Simulation summary

ScZrN2 (R-3m) / r2SCAN / negative of the reaction energy with solid Cu 0.00 eV per Cu atom / mass of Cu taken up in step 1 relative to initial sample mass 0.0 %